DFT results

PET-OMat-S (machine-learned potential) predicts that cubic GaTlHf6N (F-43m) has a volume of 19.1 Å³/atom.